DFT results

monoclinic FeSb2Se4 [C2/m, monoclinic]
functional: r2SCAN+rVV10
compression modulus: 31 GPa

monoclinic Na3Tm2InSe6 [C2/m, monoclinic], Sn substituting for In
functional: HSE06 hybrid DFT
remark: 4f levels left out
trap level E_t − E_v (1+/0): 1.23 eV
trap depth E_c − E_t (1+/0): 0.98 eV
trap level E_t − E_v (0/1-): 1.29 eV
trap depth E_c − E_t (0/1-): 0.91 eV

hexagonal ZrTa2B6 [P6/mmm, hexagonal]
functional: r2SCAN meta-GGA
real part of the relative permittivity at 633 nm: -11
imaginary dielectric function ε_2(633 nm): 15

orthorhombic Cr2S2IBr [Pmm2, orthorhombic]
functional: r2SCAN+rVV10
Cr 3d electron count per atom (filled states): 4.7
VBM-referenced center of mass of the occupied Cr 3d partial DOS: -2.32 eV
S 3p electron count per atom (filled states): 4.6
VBM-referenced center of mass of the occupied S 3p partial DOS: -3.29 eV
I 5p electron count per atom (filled states): 5.2
VBM-referenced center of mass of the occupied I 5p partial DOS: -2.10 eV

monoclinic AgSnO(PO4) [C2/c, monoclinic], Sn monovacancy
functional: HSE06 hybrid DFT
trap level E_t − E_v (2-/3-): 1.83 eV
trap depth E_c − E_t (2-/3-): 1.36 eV

LaAl12 [I4/mmm], (321) surface
functional: r2SCAN meta-GGA
E_surf: 0.96 J/m2

TiTa3C2P2 [P3m1]
functional: r2SCAN meta-GGA
intrinsic resistivity at 300 K: 16.2 uOhm cm

MnSe [P-3m1], +2% biaxial strain in the (0001) plane
functional: mTASK
total magnetic moment per atom: 0.00 μ_B/atom